Task: estimate the r2SCAN+rVV10 result for orthorhombic BaBr2.
Answer: mean electron effective mass 0.66 m_e